Formula & Symmetry & observed & Functional & Result \\
\hline
Mo$_2$VN & #194 & - & r²SCAN & calculated band gap E$_g$ 0.00 eV \\
ZrO2 & P42/nmc & density 5.94 g/cm³ (tetragonal); ZrO2 (monoclinic, P21/c): cohesive energy 7.63 eV per atom (atomization enthalpy at 298 K, thermochemical cycle) & r²SCAN & crystal density 6.03 g/cm³; E$_{compound}$ − E$_{competing}$ phases 27 meV atom⁻¹; cohesive energy 7.51 eV/atom \\